First-principles data

monoclinic RbZnH$_2$Se$_2$O$_6$Br in P2/c, calculated at 300 K by r²SCAN -> median heat-carrier MFP 12 nm, median heat-carrier speed 1.7 km s⁻¹, κ-weighted median phonon relaxation time 6.6 ps
cubic SnRuMnTa in F$\bar{4}$3m, calculated at 300 K by r²SCAN -> median heat-carrier MFP 42 nm, median heat-carrier speed 2.6 km s⁻¹, κ-weighted median phonon relaxation time 14 ps
RbVP2S7 in C2, at 600 K by r²SCAN+rVV10 -> median heat-carrier MFP 1.3 nm, median heat-carrier speed 1.5 km s⁻¹, κ-weighted median phonon relaxation time 0.83 ps
monoclinic GdSr$_2$SbO$_6$ in P2$_1$/c, calculated at 600 K by r²SCAN -> median heat-carrier MFP 13 nm, median heat-carrier speed 2.9 km s⁻¹, κ-weighted median phonon relaxation time 3.9 ps
trigonal PtFeSbO$_6$ in P$\bar{3}$1c, calculated at 300 K by r²SCAN+U -> median heat-carrier MFP 55 nm, median heat-carrier speed 3.0 km s⁻¹, κ-weighted median phonon relaxation time 16 ps
trigonal Ba$_3$TeSe$_2$ in P$\bar{3}$m1, calculated at 600 K by r²SCAN+rVV10 -> median heat-carrier MFP 13 nm, median heat-carrier speed 1.7 km s⁻¹, κ-weighted median phonon relaxation time 7.2 ps
orthorhombic AlLi$_3$F$_6$, calculated at 300 K by r²SCAN -> median heat-carrier MFP 11 nm, median heat-carrier speed 3.2 km s⁻¹, κ-weighted median phonon relaxation time 3.3 ps
trigonal PtNa$_2$TeO$_6$ in P$\bar{3}$1c, calculated at 300 K by r²SCAN -> median heat-carrier MFP 35 nm, median heat-carrier speed 2.8 km s⁻¹, κ-weighted median phonon relaxation time 11 ps
Li$_4$Be$_3$P$_3$O$_{12}$Cl sodalite, calculated at 300 K by r²SCAN -> median heat-carrier MFP 120 nm, median heat-carrier speed 4.0 km s⁻¹, κ-weighted median phonon relaxation time 30 ps
orthorhombic Y$_3$Lu$_5$O$_{12}$ in I2$_1$2$_1$2$_1$, calculated at 300 K by r²SCAN -> median heat-carrier MFP 140 nm, median heat-carrier speed 2.8 km s⁻¹, κ-weighted median phonon relaxation time 44 ps
HP-KB$_3$O$_5$, calculated at 300 K by r²SCAN -> median heat-carrier MFP 3.6 nm, median heat-carrier speed 2.5 km s⁻¹, κ-weighted median phonon relaxation time 1.5 ps
orthorhombic PdLi$_2$P$_2$O$_7$ in Imma, calculated at 300 K by r²SCAN -> median heat-carrier MFP 38 nm, median heat-carrier speed 2.4 km s⁻¹, κ-weighted median phonon relaxation time 13 ps